r2SCAN gives hexagonal ScZrPd<sub>4</sub>Ga<sub>2</sub> intermetallic in P-6m2, no. 187 a mean Bader basin volume (Sc) of 11.1 Å³, a mean Bader basin volume (Zr) of 14.2 Å³, a mean Bader basin volume (Pd) of 20.2 Å³ and a mean Bader basin volume (Ga) of 15.1 Å³.

r2SCAN+rVV10 predicts that rhombohedral CsLiB<sub>2</sub>Br<sub>8</sub> in R-3, no. 148 has a mean Bader basin volume (Cs) of 35.9 Å³, a mean Bader basin volume (Li) of 4.1 Å³, a mean Bader basin volume (B) of 4.5 Å³ and a mean Bader basin volume (Br) of 35.1 Å³.

r2SCAN gives monoclinic barium iridium silicide Ba<sub>3</sub>Ir<sub>2</sub>Si<sub>4</sub> in C2/m, no. 12 a mean Bader basin volume (Ba) of 28.2 Å³, a mean Bader basin volume (Ir) of 29.9 Å³ and a mean Bader basin volume (Si) of 19.9 Å³.

r2SCAN predicts that HfV4S8 in P63/mmc has a mean Bader basin volume (Hf) of 12.4 Å³, a mean Bader basin volume (V) of 9.5 Å³ and a mean Bader basin volume (S) of 22.3 Å³.

r2SCAN+rVV10 predicts that Tl2AgCdBr5 in Cmc21 has a mean Bader basin volume (Tl) of 30.4 Å³, a mean Bader basin volume (Ag) of 22.7 Å³, a mean Bader basin volume (Cd) of 17.5 Å³ and a mean Bader basin volume (Br) of 33.4 Å³.

r2SCAN+U gives BaErFe4O7 in C2 a mean Bader basin volume (Ba) of 24.0 Å³, a mean Bader basin volume (Er) of 12.7 Å³, a mean Bader basin volume (Fe) of 10.6 Å³ and a mean Bader basin volume (O) of 14.0 Å³.

r2SCAN predicts that triclinic Ag<sub>4</sub>In<sub>5</sub>Ga<sub>2</sub> intermetallic in P-1, no. 2 has a mean Bader basin volume (Ag) of 20.5 Å³, a mean Bader basin volume (In) of 22.9 Å³ and a mean Bader basin volume (Ga) of 17.6 Å³.

r2SCAN predicts that TiSnO4 in Cm has a mean Bader basin volume (Ti) of 7.0 Å³, a mean Bader basin volume (Sn) of 9.8 Å³ and a mean Bader basin volume (O) of 12.8 Å³.

r2SCAN+rVV10 predicts that cubic cesium calcium tin chloride Cs<sub>4</sub>CaSn<sub>3</sub>Cl<sub>12</sub> in Im-3m, no. 229 has a mean Bader basin volume (Cs) of 41.5 Å³, a mean Bader basin volume (Ca) of 12.8 Å³, a mean Bader basin volume (Sn) of 20.6 Å³ and a mean Bader basin volume (Cl) of 34.9 Å³.

r2SCAN gives monoclinic Ho(IO<sub>3</sub>)<sub>3</sub> in P2<sub>1</sub>/c, no. 14 a mean Bader basin volume (Ho) of 12.8 Å³, a mean Bader basin volume (I) of 16.4 Å³ and a mean Bader basin volume (O) of 15.0 Å³.

r2SCAN gives tetragonal ZrRhAu intermetallic in I4mm, no. 107 a mean Bader basin volume (Zr) of 12.7 Å³, a mean Bader basin volume (Rh) of 19.0 Å³ and a mean Bader basin volume (Au) of 21.1 Å³.

r2SCAN gives orthorhombic strontium nickel phosphide Sr<sub>3</sub>Ni<sub>2</sub>P<sub>3</sub> in Cmcm, no. 63 a mean Bader basin volume (Sr) of 18.6 Å³, a mean Bader basin volume (Ni) of 17.2 Å³ and a mean Bader basin volume (P) of 25.8 Å³.

r2SCAN gives monoclinic PdAg<sub>4</sub>Sn intermetallic in C2/m, no. 12 a mean Bader basin volume (Pd) of 18.1 Å³, a mean Bader basin volume (Ag) of 17.2 Å³ and a mean Bader basin volume (Sn) of 19.2 Å³.

r2SCAN gives hexagonal europium palladium phosphide EuPdP in P6<sub>3</sub>/mmc, no. 194 a mean Bader basin volume (Eu) of 18.8 Å³, a mean Bader basin volume (Pd) of 21.0 Å³ and a mean Bader basin volume (P) of 22.2 Å³.

r2SCAN gives tetragonal ZrZn<sub>11</sub> intermetallic in I4<sub>1</sub>/amd, no. 141 a mean Bader basin volume (Zr) of 17.7 Å³ and a mean Bader basin volume (Zn) of 14.4 Å³.

r2SCAN+rVV10 gives triclinic C<sub>3</sub>H<sub>9</sub>ClN<sub>4</sub>O<sub>7</sub> in P-1, no. 2 a mean Bader basin volume (C) of 7.0 Å³, a mean Bader basin volume (H) of 3.7 Å³, a mean Bader basin volume (O) of 15.6 Å³, a mean Bader basin volume (N) of 7.8 Å³ and a mean Bader basin volume (Cl) of 31.3 Å³.

r2SCAN predicts that trigonal Sr<sub>6</sub>N<sub>3</sub>HCl<sub>2</sub> in P-3m1, no. 164 has a mean Bader basin volume (Sr) of 19.4 Å³, a mean Bader basin volume (N) of 22.3 Å³, a mean Bader basin volume (H) of 17.6 Å³ and a mean Bader basin volume (Cl) of 31.3 Å³.

r2SCAN+rVV10 predicts that orthorhombic cesium silver plutonium sulfide CsAgPu<sub>2</sub>S<sub>4</sub> in Cmcm, no. 63 has a mean Bader basin volume (Cs) of 33.8 Å³, a mean Bader basin volume (Ag) of 19.2 Å³, a mean Bader basin volume (Pu) of 21.1 Å³ and a mean Bader basin volume (S) of 28.7 Å³.

r2SCAN predicts that tetragonal La<sub>2</sub>Sc<sub>2</sub>Ge<sub>2</sub>O in I4/mmm, no. 139 has a mean Bader basin volume (La) of 25.9 Å³, a mean Bader basin volume (Sc) of 11.2 Å³, a mean Bader basin volume (Ge) of 33.3 Å³ and a mean Bader basin volume (O) of 12.7 Å³.

r2SCAN gives SrCa2Sc6O12 in P-3 a mean Bader basin volume (Sr) of 17.0 Å³, a mean Bader basin volume (Ca) of 11.1 Å³, a mean Bader basin volume (Sc) of 8.4 Å³ and a mean Bader basin volume (O) of 13.7 Å³.

r2SCAN predicts that tetragonal calcium platinum copper phosphide Ca<sub>2</sub>Pt<sub>7</sub>CuP<sub>3</sub> in I-4m2, no. 119 has a mean Bader basin volume (Ca) of 12.1 Å³, a mean Bader basin volume (Pt) of 19.6 Å³, a mean Bader basin volume (Cu) of 10.7 Å³ and a mean Bader basin volume (P) of 14.5 Å³.

r2SCAN gives orthorhombic Rh<sub>8</sub>SbTe<sub>2</sub> in Immm, no. 71 a mean Bader basin volume (Rh) of 15.6 Å³, a mean Bader basin volume (Sb) of 15.5 Å³ and a mean Bader basin volume (Te) of 18.5 Å³.

r2SCAN+U predicts that Bi2FeGaO6 in P21/c has a mean Bader basin volume (Bi) of 16.3 Å³, a mean Bader basin volume (Fe) of 7.5 Å³, a mean Bader basin volume (Ga) of 6.9 Å³ and a mean Bader basin volume (O) of 11.9 Å³.

r2SCAN predicts that CoRuSi2Y in I-4m2 has a mean Bader basin volume (Y) of 14.4 Å³, a mean Bader basin volume (Co) of 13.9 Å³, a mean Bader basin volume (Ru) of 20.0 Å³ and a mean Bader basin volume (Si) of 14.7 Å³.

r2SCAN predicts that monoclinic K<sub>6</sub>HF<sub>5</sub> in C2/m, no. 12 has a mean Bader basin volume (K) of 20.2 Å³, a mean Bader basin volume (H) of 18.1 Å³ and a mean Bader basin volume (F) of 18.3 Å³.

r2SCAN+rVV10 predicts that Ba2PrInSe5 in Cmc21 has a mean Bader basin volume (Ba) of 27.2 Å³, a mean Bader basin volume (Pr) of 20.8 Å³, a mean Bader basin volume (In) of 20.2 Å³ and a mean Bader basin volume (Se) of 36.0 Å³.

r2SCAN predicts that trigonal NiRhSn<sub>2</sub> intermetallic in P-3m1, no. 164 has a mean Bader basin volume (Ni) of 14.1 Å³, a mean Bader basin volume (Rh) of 19.4 Å³ and a mean Bader basin volume (Sn) of 19.4 Å³.

r2SCAN predicts that monoclinic Ca<sub>4</sub>PdCu intermetallic in C2/c, no. 15 has a mean Bader basin volume (Ca) of 19.7 Å³, a mean Bader basin volume (Pd) of 42.9 Å³ and a mean Bader basin volume (Cu) of 53.0 Å³.

r2SCAN predicts that rhombohedral Sc<sub>4</sub>Rh<sub>2</sub>CuAg intermetallic in R-3m, no. 166 has a mean Bader basin volume (Sc) of 10.9 Å³, a mean Bader basin volume (Rh) of 26.6 Å³, a mean Bader basin volume (Cu) of 19.7 Å³ and a mean Bader basin volume (Ag) of 23.1 Å³.

r2SCAN gives tetragonal TiNi<sub>5</sub>Al<sub>4</sub> intermetallic in P4/mmm, no. 123 a mean Bader basin volume (Ti) of 10.3 Å³, a mean Bader basin volume (Ni) of 17.4 Å³ and a mean Bader basin volume (Al) of 5.8 Å³.

r2SCAN+U+rVV10 gives monoclinic lead copper chloride Pb<sub>2</sub>Cu<sub>2</sub>Cl<sub>7</sub> in C2/m, no. 12 a mean Bader basin volume (Pb) of 25.9 Å³, a mean Bader basin volume (Cu) of 13.4 Å³ and a mean Bader basin volume (Cl) of 30.5 Å³.

r2SCAN+U gives tetragonal CrSnAsO<sub>6</sub> in P4<sub>2</sub>nm, no. 102 a mean Bader basin volume (Cr) of 7.7 Å³, a mean Bader basin volume (Sn) of 9.6 Å³, a mean Bader basin volume (As) of 6.0 Å³ and a mean Bader basin volume (O) of 11.6 Å³.